According to GGA-PBE, Ca2Mg4PBi3 [Cm] has a unit cell volume of 566.3 Å³ and a number of atoms in the cell of 20. According to GGA-PBE, monoclinic Sb2O3 [#12] has a conventional cell volume (Z = 4) of 420.6 Å³ and a volume per atom of 21.03 Å³. At the WC level, tetragonal YZrBi [#139] shows a cell volume V of 309.9 Å³ and a number of atoms in the cell of 12. At the r²SCAN level, Na2Mn2TaSe6 [C2/m] shows a volume of the unit cell of 518.1 Å³ and a number of formula units Z of 2. According to HSE, rhombohedral HfTiWC2 [#160] has a volume of the conventional unit cell (hexagonal axes) of 186.1 Å³, a number of formula units Z of 3 and a volume per atom of 12.40 Å³. At the PBEsol+SOC level, hexagonal IrCu [#187] shows a cell volume (2 atoms) of 26.15 Å³. According to HSE, rhombohedral Ba3Tm2O6 [#167] has a cell volume (hexagonal axes, Z = 6) of 1145 Å³. At the GGA-PBE level, monoclinic Cs5RbBr6 [#10] shows a unit-cell volume (Z = 1) of 497.8 Å³. At the PET-OMat-S (machine-learned potential) level, tetragonal BaLu2Ag3 [#123] shows a cell volume V of 155.8 Å³ and a number of atoms in the cell of 6. At the GGA-PBEsol level, monoclinic Mn3Ga2Al [#10] shows a volume of the unit cell (6 atoms) of 76.45 Å³. According to PET-OMAD-S (machine-learned potential), Mg2Sc6O [Fm-3m] has a unit-cell volume of 727.1 Å³ and a number of formula units Z of 4. At the DFT-LDA level, hexagonal Mn2BiAs [#187] shows a unit cell volume (Z = 1) of 71.74 Å³. At the r²SCAN level, tetragonal Ti2NbAuN [#123] shows a unit-cell volume (5 atoms) of 72.20 Å³ and a volume per atom of 14.44 Å³. According to GGA-PBEsol, orthorhombic SnTe [#62] has a unit-cell volume of 241.1 Å³ and a number of formula units Z of 4. According to revPBE+D3(BJ), trigonal AuCuSb2 [#164] has a unit cell volume (Z = 1) of 82.99 Å³. According to r²SCAN, orthorhombic La4CoBiSb [#38] has a cell volume of 425.3 Å³ and a number of atoms in the cell of 14. At the MACE-MPA-0 (machine-learned potential) level, In4P2AsSb [P-4m2] shows a conventional cell volume (8 atoms) of 236.5 Å³. According to GGA-PBEsol, eta-AuSn4 [#68] has a unit cell volume (Z = 4) of 498.0 Å³. At the r²SCAN+D3(BJ) level, tetragonal CdGa2Se4 [#111] shows a volume of the conventional unit cell (Z = 1) of 179.1 Å³. At the PET-OMat-S+D3(BJ) (machine-learned potential) level, cubic GaAl3N4 [#215] shows a volume of the conventional unit cell of 85.57 Å³, a number of atoms in the cell of 8 and a volume per atom of 10.70 Å³. At the HSE level, orthorhombic Hf2WPd [#65] shows a volume of the conventional unit cell (Z = 2) of 146.1 Å³. According to AM05, trigonal Rh2Ga2Ge [#164] has a unit cell volume of 76.60 Å³ and a number of atoms in the cell of 5. According to GGA-PBEsol, tetragonal ZrCuIn5 [#123] has a volume of the unit cell (Z = 1) of 148.9 Å³. According to r²SCAN, MoNbTi2O8 [C2/m] (remark: doubtful) has a unit cell volume of 266.6 Å³, a number of atoms in the cell of 24 and a volume per atom of 11.11 Å³. At the GGA-PBEsol level, monoclinic CuGaTeS [#9] shows a conventional cell volume (Z = 4) of 354.8 Å³. According to GGA-PBE, hexagonal UZn3P3 [#194] has a volume of the conventional unit cell (Z = 2) of 271.7 Å³. At the SevenNet-l3i5 (machine-learned potential) level, orthorhombic LuNi2Al5 [#71] shows a unit-cell volume (16 atoms) of 256.2 Å³. At the PET-OMAD-S (machine-learned potential) level, orthorhombic BAl2N3 [#44] shows a conventional cell volume of 106.2 Å³, a number of formula units Z of 2 and a volume per atom of 8.853 Å³. According to GGA-PBEsol, tetragonal SiGe5N8 [#82] has a unit cell volume of 308.1 Å³ and a number of formula units Z of 2. According to GGA-PBEsol, monoclinic CoPd3SiGe3 [#6] has a volume of the conventional unit cell (8 atoms) of 117.4 Å³. According to PBE+D3(BJ), tetragonal SiO2 [#141] has a unit-cell volume of 104.1 Å³ and a number of atoms in the cell of 12. According to r²SCAN, rhombohedral HfNbCN [#160] has a volume of the conventional unit cell (hexagonal axes, 12 atoms) of 138.2 Å³ and a volume per atom of 11.52 Å³.